Computed values

With HSE06, we obtain for tetragonal GaKTe₂ (space group I4̄2d) a calculated minimum direct band gap of 2.13 eV and a calculated SOC-corrected band gap of 1.99 eV.

Calculations on trigonal Fe₂La₂LiPo₂O₁₂ (space group P3) with r²SCAN+U yield a calculated minimum direct band gap of 0.49 eV and a calculated SOC-corrected band gap of 0.39 eV.

Calculations on monoclinic V₃Si₂O₈ (space group P2₁/c) with HSE06 yield a calculated minimum direct band gap of 0.65 eV.

With r²SCAN, we obtain for Na6ZnSi2 (space group C2/m) a calculated minimum direct band gap of 0.45 eV.

With HSE06, we obtain for Li8NbO6 (space group P-1) a calculated minimum direct band gap of 2.04 eV.

With HSE06, we obtain for monoclinic GeSi₂O₆ (space group C2/c) a calculated minimum direct band gap of 6.82 eV.

Calculations on orthorhombic Re₂BaO₈ (space group Fddd) with HSE06 yield a calculated minimum direct band gap of 5.56 eV.

Calculations on monoclinic BeTlKBr₄ (space group P2₁/m) with HSE06 yield a calculated minimum direct band gap of 5.29 eV, a calculated SOC-corrected band gap of 4.73 eV and a calculated smallest direct gap including spin–orbit coupling (SOC) of 4.75 eV.

With r²SCAN, we obtain for LiFe5O8 (space group P4332) a calculated minimum direct band gap of 1.46 eV.

With HSE06, we obtain for orthorhombic InLaO₃ (space group Pnma) a calculated minimum direct band gap of 4.38 eV and a calculated SOC-corrected band gap of 4.38 eV.

With HSE06, we obtain for rhombohedral MgNa₂GeCl₆ (space group R3) a calculated minimum direct band gap of 4.84 eV and a calculated SOC-corrected band gap of 4.68 eV.

Calculations on trigonal BiTeI (space group P3m1) (on the r2SCAN+rVV10 structure) with QSGW with the vertex yield a calculated minimum direct band gap of 1.91 eV. Experiment gives BiTeI (P-3m1) a band gap of 0.38 eV.

Calculations on monoclinic ordered K₁.₅Li₀.₅NpS₃ (space group C2/m) with r²SCAN+rVV10 yield a calculated minimum direct band gap of 1.17 eV and a calculated SOC-corrected band gap of 0.99 eV.

With HSE06, we obtain for orthorhombic MnRbAsO (space group Pmc2₁) a calculated minimum direct band gap of 0.67 eV.

Calculations on tetragonal ordered Mg₀.₅Zn₀.₅Cl₂ (space group I4₁cd) with HSE06 yield a calculated minimum direct band gap of 6.08 eV.

With HSE06, we obtain for tetragonal Ag₂SrF₄ (space group P4/mmm) a calculated minimum direct band gap of 2.53 eV and a calculated SOC-corrected band gap of 2.33 eV.